{"compound": "Ba2Cu2CdS4", "space_group": "P-4m2", "method": "r²SCAN", "unit cell volume (9 atoms) [Å³]": 200.9}
{"compound": "cuprostibite (Cu₂Sb)", "method": "HSE06", "unit cell volume (6 atoms) [Å³]": 98.70}
{"compound": "Mn₂CuBi₂", "space_group": "P6̄m2, no. 187", "method": "r²SCAN", "unit cell volume (5 atoms) [Å³]": 106.8}
{"compound": "Se", "space_group": "P3121", "method": "r²SCAN", "remark": "doubtful: it relaxed to a cell whose proportions differ from the given one's by over 8%", "unit cell volume (3 atoms) [Å³]": 87.35, "volume per atom [Å³]": 29.12}
{"compound": "Ag4SiGeS6", "space_group": "Cm", "method": "GGA-PBEsol", "unit cell volume [Å³]": 504.8, "number of formula units Z": 2, "volume per atom [Å³]": 21.03}
{"compound": "ZrPdGa", "space_group": "Pnma", "method": "r²SCAN", "unit cell volume [Å³]": 421.9, "number of formula units Z": 8}
{"compound": "Cs2Rb2HFBr2", "space_group": "P2/m", "method": "SevenNet-0 (machine-learned potential)", "unit cell volume [Å³]": 304.3, "number of atoms in the cell": 8}
{"compound": "Ca₃Ag₂Br₈", "space_group": "C2/m, no. 12", "method": "r2SCAN+rVV10", "unit cell volume (Z = 2) [Å³]": 792.0, "volume per atom [Å³]": 30.46}
{"compound": "PdHf15N8", "space_group": "Imm2", "method": "r²SCAN", "unit cell volume (48 atoms) [Å³]": 733.9}
{"compound": "ScSn₂SbSe₅", "space_group": "P3m1, no. 156", "method": "rVV10", "unit cell volume [Å³]": 246.0, "number of formula units Z": 1}
{"compound": "Zr₃Co₄Ge₂Si₂", "space_group": "Immm, no. 71", "method": "r²SCAN", "unit cell volume (22 atoms) [Å³]": 319.4}
{"compound": "Ag4Pt2GaSi", "space_group": "P-6m2", "method": "r²SCAN", "unit cell volume (8 atoms) [Å³]": 138.1}
{"compound": "galena (PbS)", "space_group": "Fm-3m", "method": "GGA-PBEsol", "unit cell volume [Å³]": 205.2, "number of atoms in the cell": 8, "volume per atom [Å³]": 25.64}
{"compound": "Pd₆SnTe", "space_group": "P4/mmm, no. 123", "method": "r²SCAN", "unit cell volume (Z = 1) [Å³]": 131.4}
{"compound": "anti-Ruddlesden–Popper Ca₄As₂O", "method": "r²SCAN", "unit cell volume [Å³]": 316.3, "number of formula units Z": 2}
{"compound": "C₂₈H₁₆N₂", "space_group": "C2/c, no. 15", "method": "HSE06+D3(BJ)", "unit cell volume [Å³]": 1860, "number of formula units Z": 4}